rev-vdW-DF2 predicts that rhombohedral La2SI2 [#166] has a depth of a free layer's highest filled level below the vacuum's of 4.13 eV, a net moment of a free layer of 0 μB per nm², a calculated excess of a free layer's band gap over the crystal's of 0.00 eV and a step in the vacuum level across a free layer of 0.00 eV.